Crystal & Space group & Functional & Remark & Result \\
\hline
CdNaPb$_{2}$ & P4/mmm & r2SCAN & - & unit-cell volume 107.6 Å³; number of atoms in the cell 4 \\
CN$_{2}$O$_{2}$Y$_{2}$ & P$\bar{3}$m1 & PBEsol & - & unit-cell volume (Z = 1) 95.64 Å³ \\
HgInO & Cmme & PBE+D3 & - & conventional cell volume (Z = 4) 260.7 Å³ \\
Ge$_{3}$Sc$_{4}$Ta & I4/mcm & PBEsol & - & volume of the unit cell (32 atoms) 589.8 Å³ \\
Ru2GeSi & P21 & r2SCAN & - & cell volume V 109.4 Å³; number of formula units Z 2 \\
AgNi$_{2}$Sn & F$\bar{4}$3m & MACE-MPA-0 (machine-learned potential) & - & volume of the unit cell (Z = 4) 240.9 Å³ \\
Ni2InP & Pmmn & PBEsol & - & unit cell volume 113.3 Å³; number of atoms in the cell 8 \\
CsF$_{6}$KPd$_{2}$ & Fm$\bar{3}$m & r2SCAN & - & unit cell volume (40 atoms) 645.2 Å³; volume per atom 16.13 Å³ \\
CdH$_{2}$IN & Pmm2 & optB86b-vdW & - & cell volume V 92.15 Å³; number of formula units Z 1 \\
Cl$_{6}$NiRbW & Pmma & r2SCAN+U+rVV10 & - & unit cell volume (18 atoms) 499.0 Å³; volume per atom 27.72 Å³ \\
BaBi$_{2}$Ti & Cmcm & PBEsol & - & volume of the conventional unit cell 514.7 Å³; number of formula units Z 4 \\
AgAu$_{2}$Sn & Cmcm & PBEsol & - & volume of the unit cell (Z = 4) 297.7 Å³ \\
Hf$_{2}$Sb & Fmmm & optPBE-vdW & - & conventional cell volume 537.1 Å³; number of formula units Z 8 \\
Ag$_{6}$Ca$_{2}$Pd & C2/m & r2SCAN & - & unit-cell volume 361.8 Å³; number of formula units Z 2 \\
rutile O$_{2}$Ti & P4$_{2}$/mnm & BLYP & - & unit-cell volume 65.81 Å³; number of atoms in the cell 6; volume per atom 10.97 Å³ \\
Ag$_{2}$HgS$_{3}$SnTe & Cm & r2SCAN+rVV10 & - & unit-cell volume 416.8 Å³; number of atoms in the cell 16; volume per atom 26.05 Å³ \\
Cs$_{3}$I$_{9}$Pb$_{2}$Sn & P$\bar{3}$m1 & r2SCAN & - & cell volume V (15 atoms) 749.7 Å³ \\
SrHfSi3O9 & P-6c2 & PBEsol & - & conventional cell volume 380.0 Å³; number of atoms in the cell 28 \\
monazite-type O$_{4}$SeSr & - & r2SCAN & - & conventional cell volume (Z = 4) 349.7 Å³ \\
Y2ZrO5 & Cmcm & r2SCAN0 & - & unit cell volume 494.1 Å³; number of formula units Z 4 \\
IrRuSi$_{4}$Ti$_{2}$ & Pm & PET-OMat-S (machine-learned potential) & - & conventional cell volume (8 atoms) 113.5 Å³ \\
S$_{5}$SeSn$_{3}$ & R3 & rVV10 & - & cell volume (hexagonal axes) 652.9 Å³; number of formula units Z 3 \\
Cu$_{4}$InSn & F$\bar{4}$3m & r2SCAN & - & volume of the unit cell 360.4 Å³; number of atoms in the cell 24 \\
CHf$_{2}$O & R3m & SevenNet-0 (machine-learned potential) & doubtful: it relaxed to a cell whose proportions differ from the given one's by over 8% & unit cell volume (hexagonal axes, 12 atoms) 178.7 Å³ \\
CdMg$_{2}$Se$_{6}$Zn$_{3}$ & P1 & r2SCAN & - & conventional cell volume (Z = 1) 298.5 Å³ \\
AsDyOZn & R$\bar{3}$m & HSE06 & - & unit cell volume (hexagonal axes) 418.6 Å³; number of formula units Z 6 \\
Au$_{2}$KP & I$\bar{4}$2d & PBEsol & - & cell volume V 478.2 Å³; number of atoms in the cell 16; volume per atom 29.89 Å³ \\
Fe$_{3}$Ni$_{12}$Pd & P4/mmm & r2SCAN+rVV10 & - & volume of the unit cell 175.0 Å³; number of atoms in the cell 16 \\
Br$_{2}$GdO$_{2}$Sb & P4mm & r2SCAN+rVV10 & - & cell volume 117.5 Å³; number of atoms in the cell 6 \\
Sr4ZnCdGe4O2S12 & P-4 & HSE12s & - & volume of the conventional unit cell 568.8 Å³; number of atoms in the cell 24 \\
N$_{2}$NbV & Pmm2 & r2SCAN & - & unit cell volume 38.98 Å³; number of formula units Z 1 \\
AuO$_{2}$Sr & R$\bar{3}$m & HSE06 & - & unit cell volume (hexagonal axes, 12 atoms) 240.5 Å³ \\